Formula; Symmetry; Method; Result
orthorhombic PtPdGe2; Pmc2_1; r2SCAN meta-GGA; "electric field gradient V_zz at Pd 3.09 ×10²¹ V/m²; η_Q(Pd) 0.54; Pd NQCC (absolute value) 49.4 MHz; maximum palladium nuclear quadrupole resonance (NQR) frequency 14.1 MHz"
Fr2HfTe3O12; R-3m; r2SCAN meta-GGA; "electric field gradient V_zz at Te -18.1 ×10²¹ V/m²; η_Q(Te) 0.31"
tetragonal Hg2RaF8; I422; r2SCAN meta-GGA; "electric field gradient V_zz at Ra -29.0 ×10²¹ V/m²; η_Q(Ra) 0.00; electric field gradient V_zz at F 18.4 ×10²¹ V/m²; η_Q(F) 0.11"
C4H10BN3; P21/c; r²SCAN+rVV10; "electric field gradient V_zz at B 0.58 ×10²¹ V/m²; η_Q(B) 0.51; B NQCC (absolute value) 0.573 MHz; maximum boron nuclear quadrupole resonance (NQR) frequency 0.298 MHz"
rhombohedral ErKTe2; R-3m; r²SCAN+rVV10; "electric field gradient V_zz at K -0.94 ×10²¹ V/m²; η_Q(K) 0.00; K NQCC (absolute value) 1.37 MHz; maximum potassium nuclear quadrupole resonance (NQR) frequency 0.685 MHz; electric field gradient V_zz at Te -0.59 ×10²¹ V/m²; η_Q(Te) 0.00"
KLuBeTe3; Cmcm; r²SCAN+rVV10; "electric field gradient V_zz at K 0.27 ×10²¹ V/m²; η_Q(K) 0.16; K NQCC (absolute value) 0.399 MHz; maximum potassium nuclear quadrupole resonance (NQR) frequency 0.200 MHz; electric field gradient V_zz at Lu 8.45 ×10²¹ V/m²; η_Q(Lu) 0.39"
tetragonal BeKAsO4; I-4; r2SCAN meta-GGA; "electric field gradient V_zz at K 1.02 ×10²¹ V/m²; η_Q(K) 0.00; K NQCC (absolute value) 1.48 MHz; maximum potassium nuclear quadrupole resonance (NQR) frequency 0.742 MHz; electric field gradient V_zz at Be 0.079 ×10²¹ V/m²; η_Q(Be) 0.00"
monoclinic In2SrCl4; C2/m; r²SCAN+rVV10; "electric field gradient V_zz at Sr 2.22 ×10²¹ V/m²; η_Q(Sr) 0.53; Sr NQCC (absolute value) 16.4 MHz; maximum strontium nuclear quadrupole resonance (NQR) frequency 2.67 MHz; electric field gradient V_zz at In -4.46 ×10²¹ V/m²; η_Q(In) 0.59"